intermetallic Sc2Mg3In (Fmmm, #69) by r2SCAN meta-GGA -> d(log moment)/d(log volume) -0.01, inverse volume compressibility 53.8 GPa
intermetallic MnGa2 (P4/mmm, #123) by r2SCAN meta-GGA -> d(log moment)/d(log volume) 1.85, inverse volume compressibility 81.3 GPa
BaO6PdSb (P312, #149) by r2SCAN meta-GGA -> d(log moment)/d(log volume) 0.08, inverse volume compressibility 88.9 GPa
BLaNRu (P4/nmm, #129) by r2SCAN meta-GGA -> d(log moment)/d(log volume) 7.62, inverse volume compressibility 178 GPa
AsCuO5Ru (P-1, #2) by r2SCAN meta-GGA -> d(log moment)/d(log volume) 0.37, inverse volume compressibility 128 GPa
Fe2La3N3Si2 (I4/mmm, #139) by r2SCAN meta-GGA -> d(log moment)/d(log volume) 1.66, inverse volume compressibility 134 GPa
intermetallic La6ZnBi2 (P-62m, #189) by r2SCAN+rVV10 -> d(log moment)/d(log volume) 0.55, inverse volume compressibility 44.5 GPa
La4FeIn (Immm) by r2SCAN meta-GGA -> d(log moment)/d(log volume) 1.34
Ti4Zn5 (I4/mmm) by r2SCAN meta-GGA -> d(log moment)/d(log volume) 4.04, inverse volume compressibility 109 GPa
intermetallic MnRuRhGa (F-43m, #216) by r2SCAN meta-GGA -> d(log moment)/d(log volume) 0.71, inverse volume compressibility 211 GPa
intermetallic CoIr4Ga3 (I4/mmm, #139) by r2SCAN meta-GGA -> d(log moment)/d(log volume) 0.47, inverse volume compressibility 249 GPa
intermetallic TiBi (P6_3/mmc, #194) by r2SCAN meta-GGA -> d(log moment)/d(log volume) 4.26, inverse volume compressibility 75.6 GPa
intermetallic Y5Sc (Cm, #8) by r2SCAN meta-GGA -> d(log moment)/d(log volume) 0.43, inverse volume compressibility 42.5 GPa
TlV4O10 (P-1) by r2SCAN+U -> d(log moment)/d(log volume) 0.12, inverse volume compressibility 46.1 GPa
intermetallic Co2RhAl3 (P4/mmm, #123) by r2SCAN meta-GGA -> d(log moment)/d(log volume) 2.93, inverse volume compressibility 192 GPa
erbium cobalt germanide (ErCo6Ge6) (P6/mmm, #191) by r2SCAN meta-GGA (remark: 4f moments left out) -> d(log moment)/d(log volume) 9.12, inverse volume compressibility 145 GPa
intermetallic La5RuAg4 (P4/mmm, #123) by r2SCAN meta-GGA -> d(log moment)/d(log volume) 1.77, inverse volume compressibility 59.0 GPa
iron gold oxide (Fe2AuO) (Ima2, #46) by r2SCAN meta-GGA -> d(log moment)/d(log volume) 0.28, inverse volume compressibility 128 GPa
Cu3O14P4 (P2_1/c, #14) by r2SCAN meta-GGA -> d(log moment)/d(log volume) -2.91, inverse volume compressibility 35.0 GPa
magnesium iron germanide (MgFe6Ge6) (P6/mmm, #191) by r2SCAN meta-GGA -> d(log moment)/d(log volume) 0.90, inverse volume compressibility 126 GPa
La4Y5 (I4/mmm) by r2SCAN meta-GGA -> d(log moment)/d(log volume) 1.68, inverse volume compressibility 30.0 GPa
vanadium telluride (V2Te3) (P2_1/m, #11) by r2SCAN meta-GGA -> d(log moment)/d(log volume) 0.50, inverse volume compressibility 48.7 GPa
MnPd2 (C2/m) by r2SCAN meta-GGA -> d(log moment)/d(log volume) 0.36, inverse volume compressibility 151 GPa
calcium zirconium cobalt phosphide (CaZrCo4P4) (P4/mmm, #123) by r2SCAN meta-GGA -> d(log moment)/d(log volume) 1.20, inverse volume compressibility 148 GPa
Co3Al4 (R-3m) by r2SCAN meta-GGA -> d(log moment)/d(log volume) 1.69, inverse volume compressibility 147 GPa
intermetallic Sc5Co4Pd (P4/mmm, #123) by r2SCAN meta-GGA -> d(log moment)/d(log volume) 1.96, inverse volume compressibility 104 GPa
iron cobalt aluminum carbide (Fe2CoAlC) (P4/mmm, #123) by r2SCAN meta-GGA -> d(log moment)/d(log volume) 1.79, inverse volume compressibility 169 GPa
HfZrTiIn (P4/nmm) by r2SCAN meta-GGA -> d(log moment)/d(log volume) 9.83, inverse volume compressibility 95.6 GPa
intermetallic Y8RuCu2 (C2/m, #12) by r2SCAN meta-GGA -> d(log moment)/d(log volume) 0.54, inverse volume compressibility 57.1 GPa
intermetallic ScHf3Co4 (Pmmm, #47) by r2SCAN meta-GGA -> d(log moment)/d(log volume) 1.51, inverse volume compressibility 142 GPa
intermetallic V5W4Mn (P4/mmm, #123) by r2SCAN meta-GGA -> d(log moment)/d(log volume) 3.40, inverse volume compressibility 201 GPa
iridium vanadium oxide (IrVO5) (C2/c, #15) by r2SCAN meta-GGA -> d(log moment)/d(log volume) 1.46, inverse volume compressibility 34.8 GPa